{"compound": "SnCaTeO6", "space_group": "P312, No. 149", "system": "at T = 300 K", "method": "r2SCAN meta-GGA", "κL,a [W/m-K]": 13, "κ_lat (b axis) [W/m-K]": 13, "lattice part of the thermal conductivity along c [W/m-K]": 5.2}
{"compound": "LiZrSe2 (lithium zirconium selenide)", "space_group": "P-3m1, No. 164", "system": "under uniaxial strain of +1.5% in the [0001] direction", "method": "WC", "DOS near EF (about ±0.2 eV) [states/eV per atom]": 0.416, "average vF [10⁵ m/s]": 5.056}